Calculated properties

| Compound | Space group | System | Functional | Result | expt. |
|---|---|---|---|---|---|
| 3C-silicon carbide | - | +1.5% biaxial strain parallel to (110) | r2SCAN | mass per unit volume 3.139 g/cm³; mean nearest-neighbour distance 1.895 Å; minimum distance from Si to its nearest neighbors 1.895 Å; distance from Si to its farthest first-shell neighbor 1.911 Å; ε_⊥ (normal to the (110) plane) -0.375 % | unstrained SiC (β, face-centered cubic, F-43m): density = 3.22 g/cm³ (X-ray density) |
| ScZrFe4 | F-43m | - | r2SCAN | mass per unit volume 6.76 g/cm³; E_compound − E_competing phases -11 meV/atom; atomization energy per atom 4.94 eV per atom; N(E_F) 0.34 per eV per atom | - |
| Sc3Hf4N8 | R-3m | - | r2SCAN | mass per unit volume 8.98 g/cm³; E_compound − E_competing phases 109 meV/atom; atomization energy per atom 6.99 eV per atom; N(E_F) 0.08 per eV per atom | - |
| Ge7Ni22S4 | Amm2 | - | r2SCAN+rVV10 | mass per unit volume 7.57 g/cm³; E_compound − E_competing phases 47 meV/atom; atomization energy per atom 4.79 eV per atom; N(E_F) 0.41 per eV per atom | - |